Computed values

compound & space group & case & theory & remark & result \\
\hline
Ni6Au2NS & R-3m & - & DFT-r2SCAN & - & N(EF) including spin-orbit coupling 0.73 per eV per atom \\
Zr3Ti2S10 & P-1 & point defect N_{S} (site 3 of 5), sublattice concentration 1/20 & DFT-r2SCAN & doubtful: it includes the strain energy of another functional's geometry & energy of substitution 1.66 eV \\